compound, symmetry, system, theory, ρ_calc [g/cm³]
Mg₅V₂O₁₀, "P2₁/m, #11", NSP calculation, r2SCAN+U+rVV10, 3.31